{"formula": "C5H8O3", "sg": "C2/c", "xc": "r2SCAN+rVV10 shifted to the HSE06 gap", "photon energy at which the direct absorption coefficient reaches 1 μm⁻¹ [eV]": 8.18, "calculated E_onset − Eg [eV]": 0.19, "photon energy at which the direct absorption coefficient reaches 10 μm⁻¹ [eV]": 8.31, "direct optical absorption coefficient α at λ = 589 nm [per μm]": 0.00, "ideal solar cell efficiency for a 0.5 μm thick absorber with direct absorption only [%]": 0.0}